Simulation summary

* Ba2Pt6Si (C2/m): DFT (PBEsol) unit-cell volume (Z = 2) 344.9 Å³, volume per atom 19.16 Å³
* Li3MnAl3O7 (R-3m): r2SCAN+U unit-cell volume (hexagonal axes, Z = 6) 718.2 Å³
* CaLa2S4 (I-42d, #122): DFT (r2SCAN) unit-cell volume 660.1 Å³, number of atoms in the cell 28, volume per atom 23.58 Å³
* SrPdF6 (Fm-3m, #225): DFT (PBEsol) unit-cell volume 628.5 Å³, number of atoms in the cell 32, volume per atom 19.64 Å³
* LaFe2SiP (I4mm, #107): vdW-DF2 unit-cell volume 173.1 Å³, number of formula units Z 2
* Ca3As2O6 (P21/c): DFT (r2SCAN) unit-cell volume 686.8 Å³, number of atoms in the cell 44, volume per atom 15.61 Å³
* SrPd2Al2 (I4/mmm, #139): DFT (PBEsol) unit-cell volume (Z = 2) 200.4 Å³
* ErLuNi2Ga4 (Amm2): MACE-MPA-0 (machine-learned potential) unit-cell volume (16 atoms) 267.6 Å³
* Li2MgCl2Br2 (Cmmm, #65): MS1 unit-cell volume 305.3 Å³, number of atoms in the cell 14
* beta-SrGe(PO4)2: r2SCAN+rVV10 unit-cell volume 288.0 Å³, number of formula units Z 2, volume per atom 12.00 Å³
* ZnAlSbTe (Pmm2): HSEsol unit-cell volume 113.8 Å³, number of formula units Z 1
* Ba5(BO3)3F (Pnma, #62): r2SCAN0 unit-cell volume (Z = 4) 1155 Å³
* Zn6Ga2Al (C2/m, #12): DFT (r2SCAN) unit-cell volume 294.7 Å³, number of atoms in the cell 18
* Mg4Hg3P2 (P-3m1, #164): DFT (PBEsol) unit-cell volume 178.3 Å³, number of formula units Z 1, volume per atom 19.81 Å³
* FeCoRhSbAs4 (Cc): r2SCAN+rVV10 unit-cell volume (Z = 20) 2682 Å³
* BeCd2STe2 (Cm, #8): DFT (r2SCAN) unit-cell volume 326.6 Å³, number of atoms in the cell 12